Q: What does GGA-PBE give for Zn2Ag2LaNa in Cm?
A: The unit cell volume (12 atoms) is 270.6 Å³.

Task: estimate the revTPSS result for OsThSb3 in Pbcm.
Answer: volume of the conventional unit cell (40 atoms) 984.4 Å³ and volume per atom 24.61 Å³

Q: What does r²SCAN give for Sc2SbO in Pmmn?
A: The volume of the unit cell is 144.2 Å³, the number of atoms in the cell is 8 and the volume per atom is 18.02 Å³.

Q: What does MS2 give for PbLi2GeS4 in I-42m?
A: The unit cell volume is 328.8 Å³ and the number of formula units Z is 2.

Q: What does r²SCAN give for Pb2As2O7 in C2?
A: The volume of the unit cell (Z = 2) is 363.4 Å³ and the volume per atom is 16.52 Å³.

Task: estimate the r²SCAN result for GaAgSi5 in P4/mmm.
Answer: cell volume 117.5 Å³ and number of formula units Z 1

Q: What does PET-OMat-S (machine-learned potential) give for CuNiBC in Amm2?
A: The cell volume V is 68.57 Å³ and the number of atoms in the cell is 8.

Task: estimate the GGA-PBEsol result for ZrTi2MoGe8 in C222.
Answer: volume of the unit cell 380.9 Å³ and number of formula units Z 2